Calculations on tetragonal Ti₂ZnSi [P4/mmm, #123] with LDA yield a cell volume (Z = 1) of 55.97 Å³.
Calculations on monoclinic FeBrCl₂ [C2/m, #12] with r2SCAN+U yield a unit-cell volume (Z = 4) of 417.6 Å³.
With r²SCAN, we obtain for cubic YNiSb [F-43m, #216] a volume of the conventional unit cell (12 atoms) of 254.0 Å³ and a volume per atom of 21.16 Å³.
Calculations on monoclinic Gd₂Re₂C₃ [C2/m, #12] with r²SCAN yield a volume of the conventional unit cell of 203.7 Å³, a number of atoms in the cell of 14 and a volume per atom of 14.55 Å³.
With PBE, we obtain for PtCu5Al6 [Pmmm] a conventional cell volume (Z = 1) of 165.0 Å³.
Calculations on rhombohedral ordered InP₀.₈As₀.₂ [R3m, #160] with PBE yield a unit-cell volume (hexagonal axes, 30 atoms) of 811.8 Å³ and a volume per atom of 27.06 Å³.
Calculations on cubic ScPdNiIn [F-43m, #216] with MACE-MPA-0 (machine-learned potential) yield a volume of the unit cell (Z = 4) of 268.7 Å³.
With r²SCAN, we obtain for monoclinic Rb₃Pm₂DyO₆ [C2/m, #12] a conventional cell volume of 432.2 Å³ and a number of formula units Z of 2.
With r²SCAN, we obtain for tetragonal Ni₁₅ZnGe₄ [P4/mmm, #123] a conventional cell volume (20 atoms) of 220.6 Å³.
With MS2, we obtain for rock-salt HfC [Fm-3m] a conventional cell volume of 98.48 Å³ and a number of atoms in the cell of 8.
With OFR2, we obtain for tetragonal LiIn₃P₂Se₂ [P-4m2, #115] a volume of the unit cell (Z = 1) of 203.9 Å³.
With PET-OMat-S+D3(BJ) (machine-learned potential), we obtain for Sn2S3Se [P21/m] a unit cell volume (12 atoms) of 283.3 Å³.